Computed values

Measurements on unstrained FeSi (P213) find a thermal conductivity of 10.1 W/(m K) (293 K). Calculations on B20 FeSi (+1% biaxial strain in the (001) plane) with PET-MAD-S 1.6 (machine-learned potential) yield a lowest optical phonon frequency at Γ (imaginary shown as negative) of 201.2 cm-1, an average lattice thermal conductivity at 300 K of 15.15 W m⁻¹ K⁻¹ and an average lattice thermal conductivity of the isotopically pure crystal at 300 K of 15.37 W m⁻¹ K⁻¹.